First-principles data

With r²SCAN, we obtain for Na3S8UY3 (R-3m) a formation energy of -2.1 eV/atom.